Calculated properties

Crystal  Space group  System  Functional  Remark  Result
Gd2Rb2Te3S  P3m1  -  r2SCAN+rVV10 shifted to the HSE06 gap  -  refractive index at 589 nm (across c) 2.89; refractive index at 589 nm (along c) 2.57
MgSb2Se2S2  C2/m  -  r²SCAN  -  density 4.13 g/cm³; energy above competing phases 6 meV/atom; cohesive energy 3.22 eV/atom
Mn2CoSn3  Cmmm  -  r²SCAN  doubtful  volume 19.3 Å³/atom
Sr2AlMoO6 (strontium aluminum molybdenum oxide)  I4/mmm  (110) face, AlMoO4 termination above Sr2O2, from the bulk band edges  r2SCAN+U  -  surface ionization energy 4.87 eV